First-principles data

The (100) surface plane of orthorhombic TlTaS3 (thallium tantalum sulfide) (space group Pnma) (terminated by Tl (out of TlS), with S, a half layer of S, Ta, TlS, S (out of TlS) and Ta beneath, from the bulk band edges) was studied in r2SCAN, where its E_vac − E_CBM equals 3.8 eV.

Within r²SCAN+U, a (001)-oriented alpha-Sr2CrO4 surface (space group I4/mmm) (O-terminated, with Sr beneath, from the bulk band edges) is found to have an E_vac − E_CBM of 2.6 eV.

The (010) surface plane of orthorhombic ZnInF3 (zinc indium fluoride) (space group Cmcm) (In-terminated, with 2 F beneath, from the bulk band edges) was studied in HSE06, where its E_vac − E_CBM equals 3.9 eV.

Within r²SCAN+D3(BJ)-ATM, the (100) surface of Sr2Cu2ZnO2S2 (space group I4/mmm) (7.9 Å film) is found to have an E_vac − E_CBM of 3.0 eV.

The (100) surface of BaSrZr2O6 (space group I-42m) (11.6 Å film) was studied in PBEsol, where its E_vac − E_CBM equals 2.4 eV.

A 2D sheet of ordered Zr0.25Ti0.75Se2 was studied in LDA (remark: doubtful: the k-points may have missed a band edge, or a crossing of bands), where its E_vac − E_CBM equals 5.5 eV.

a (001)-oriented triclinic BaRe2O8·H2O surface (space group P-1) (terminated by a half layer of H, with a half layer of O, a half layer of H and 2 O beneath, from the bulk band edges) was studied in r2SCAN, where its E_vac − E_CBM equals 3.3 eV.

Within PBEsol+D3(BJ), a (11-20)-oriented rhombohedral ordered Cd0.5Hg0.5S0.25Te0.75 surface (space group R3m) (9.0 Å film) is found to have an E_vac − E_CBM of 4.0 eV.

The (010) surface plane of orthorhombic Sr2ZnF6 (strontium zinc fluoride) (space group Cmce) (F-terminated, with Sr beneath, from the bulk band edges) was studied in r2SCAN, where its E_vac − E_CBM equals 1.4 eV.

Within r²SCAN+rVV10, the (021) surface plane of orthorhombic CsTmCdTe3 (cesium thulium cadmium telluride) (space group Cmcm) (terminated by a half layer of Tm, with Te beneath, from the bulk band edges) (remark: 4f levels left out) is found to have an E_vac − E_CBM of 2.2 eV.

Within HSE12s, the (110) surface plane of monoclinic Ag3Zn2F8 (silver zinc fluoride) (space group C2/m) (11.1 Å film) is found to have an E_vac − E_CBM of 8.4 eV.

a (10-11)-oriented 4H-germanium surface (Ge-terminated, with Ge and Ge beneath, from the bulk band edges) was studied in r2SCAN, where its E_vac − E_CBM equals 4.2 eV. Experiment gives Ge (cubic, Fd-3m) a surface electron affinity of 4.13 eV.

The (20-1) surface of Ca2NiRuO6 (space group C2/m) (ending in half a plane of O over half a plane of Ru, half a plane of O and Ca, from the bulk band edges) was studied in r2SCAN, where its E_vac − E_CBM equals 5.5 eV.

Within HSE06+D3, a 2D sheet of orthorhombic HRhS2 (space group Pmn2_1) (1 layer) is found to have an E_vac − E_CBM of 4.4 eV.

Within HSE06, a (10-10)-oriented hexagonal SrAs2O6 surface (space group P6_3/mcm) (terminated by a half layer of SrO2, with As beneath, from the bulk band edges) is found to have an E_vac − E_CBM of 2.7 eV.

The (001) surface of BeCdGe2As4 (space group I-4) (ending in half a plane of As over CdGe, from the bulk band edges) was studied in r2SCAN, where its E_vac − E_CBM equals 4.4 eV.

a (010)-oriented M-gadolinium orthoniobate surface (terminated by 2 O, with Gd beneath, from the bulk band edges) was studied in HSE06, where its E_vac − E_CBM equals 3.1 eV.

The (001) surface of Be2Ge2AsP3 (space group C2) (ending in half a plane of As over Be, from the bulk band edges) was studied in HSE06, where its E_vac − E_CBM equals 3.6 eV.

Within HISS, a (010) film of Sr2FeTaO6 (about 11 Å thick, with S for the outermost O) (remark: doubtful: the result may owe much to the strain of another method's geometry) is found to have an E_vac − E_CBM of 6.2 eV.

The (10-10) surface plane of hexagonal NaSrBi intermetallic (space group P-62m) (21.6 Å film) was studied in r2SCAN, where its E_vac − E_CBM equals 2.4 eV.

Within r²SCAN+rVV10, a (0001)-oriented trigonal AgScP2S6 surface (space group P-31c) (terminated by 3 S, with P beneath, from the bulk band edges) is found to have an E_vac − E_CBM of 4.2 eV.

Within HSE06, the (100) surface of RbGdTe4 (space group P4/nbm) (ending in 2 Te over RbGd, from the bulk band edges) is found to have an E_vac − E_CBM of 3.5 eV.

The (001) surface plane of monoclinic Rb2Gd4Cu4S9 (rubidium gadolinium copper sulfide) (space group C2/m) (RbCuS-terminated, with S beneath, from the bulk band edges) was studied in r2SCAN, where its E_vac − E_CBM equals 3.0 eV.

Within r2SCAN, a (001)-oriented orthorhombic Cd2GeP4 surface (space group Pnma) (terminated by 2 P, with 2 Cd beneath, from the bulk band edges) is found to have an E_vac − E_CBM of 4.0 eV.